Calculated properties

| formula | space group | theory | result |
|---|---|---|---|
| BaEr2Si3O10 | P21/m | r2SCAN | unit cell volume (Z = 2) 426.9 Å³ |
| Cs2NaCoC6N6 | Fm-3m | r2SCAN | unit cell volume (Z = 4) 1279 Å³ |
| P$_{4}$S$_{4}$ (tetraphosphorus tetrasulfide) | Cmc2$_{1}$ | r2SCAN+D4 | unit cell volume 828.5 Å³; number of formula units Z 4 |
| Fr3RbCu3Ag | Fmmm | HSE06 | unit cell volume (64 atoms) 2859 Å³; volume per atom 44.67 Å³ |
| RuPdSb | F$\bar{4}$3m | HSE06 | unit cell volume 217.9 Å³; number of atoms in the cell 12; volume per atom 18.16 Å³ |
| MoRuIrO$_{6}$ | P3m1 | r2SCAN | unit cell volume (9 atoms) 87.15 Å³ |
| RbAg$_{3}$BrICl$_{2}$ | P4/mmm | PET-OMat-S (machine-learned potential) | unit cell volume 238.0 Å³; number of formula units Z 1 |
| SrNiCu2 | R-3m | PET-OMat-S (machine-learned potential) | unit cell volume (hexagonal axes) 233.4 Å³; number of atoms in the cell 12 |
| NiCu2 | C2/m | optB88-vdW | unit cell volume 137.5 Å³; number of formula units Z 4 |
| SrHfAu$_{2}$ | P4/mmm | HSE06 | unit cell volume 93.47 Å³; number of formula units Z 1; volume per atom 23.37 Å³ |
| Na$_{2}$SbAsS$_{4}$ | P2$_{1}$ | r2SCAN+rVV10 | unit cell volume 365.9 Å³; number of atoms in the cell 16 |
| Pd$_{2}$AuSn | Fm$\bar{3}$m | r2SCAN | unit cell volume (Z = 4) 270.3 Å³ |
| HfCr$_{4}$Al$_{3}$ | P4/mmm | PET-OMat-S (machine-learned potential) | unit cell volume (Z = 1) 118.9 Å³ |
| InYAl$_{2}$N$_{4}$ | Cm | PBEsol | unit cell volume 214.7 Å³; number of formula units Z 2; volume per atom 13.42 Å³ |
| InNbC$_{2}$ | P6$_{3}$mc | r2SCAN | unit cell volume 122.9 Å³; number of atoms in the cell 8 |
| ZrMo$_{2}$O$_{8}$ (zirconium molybdate) | C2/m | r2SCAN+rVV10 | unit cell volume 313.9 Å³; number of formula units Z 2 |
| Sc$_{2}$AlN$_{3}$ | P$\bar{3}$m1 | PBE | unit cell volume (6 atoms) 63.08 Å³ |
| LiPF6 | Cmc21 | r2SCAN | unit cell volume (32 atoms) 380.8 Å³ |
| ZnSiAs$_{2}$ (zinc silicon arsenide) | P$\bar{4}$2c | r2SCAN+rVV10 | unit cell volume 339.7 Å³; number of formula units Z 4 |
| AuCuO$_{2}$ | R$\bar{3}$m | r2SCAN | unit cell volume (hexagonal axes) 170.3 Å³; number of atoms in the cell 12; volume per atom 14.20 Å³ |
| CoNiV$_{2}$Sb$_{4}$ | P$\bar{3}$m1 | PBEsol | unit cell volume 142.2 Å³; number of formula units Z 1 |
| ZrIr$_{2}$Pt | Cmmm | HSE06 | unit cell volume 123.7 Å³; number of formula units Z 2 |
| Ta$_{3}$Ir$_{6}$CuAu$_{2}$ | Immm | HSE06 | unit cell volume (Z = 2) 363.2 Å³ |
| ZnSe (zinc selenide) | R3m | HSE06 | unit cell volume (hexagonal axes) 417.1 Å³; number of formula units Z 9 |
| ordered TaW$_{0.5}$Mo$_{0.5}$ | Fm$\bar{3}$m | OFR2 | unit cell volume (16 atoms) 264.2 Å³ |
| LuCoC$_{2}$ | Amm2 | r2SCAN | unit cell volume (Z = 2) 90.16 Å³ |
| Bi$_{4}$RhGe$_{5}$O$_{18}$ | P1 | r2SCAN | unit cell volume 411.6 Å³; number of formula units Z 1; volume per atom 14.70 Å³ |
| MgCd$_{2}$ZnS$_{4}$ | P3m1 | SevenNet-0+D3(BJ) (machine-learned potential) | unit cell volume 183.8 Å³; number of formula units Z 1 |
| CaCu6As4 | I4/mmm | r2SCAN | unit cell volume (Z = 2) 357.3 Å³ |
| TiCuGa2 | Cmcm | PBEsol | unit cell volume (Z = 4) 231.4 Å³ |
| ordered W$_{0.5}$Mo$_{0.5}$Si$_{2}$ | P2 | AM05 | unit cell volume (18 atoms) 236.9 Å³; volume per atom 13.16 Å³ |
| LaZrN$_{2}$ | R$\bar{3}$m | r2SCAN | unit cell volume (hexagonal axes, Z = 3) 175.4 Å³; volume per atom 14.62 Å³ |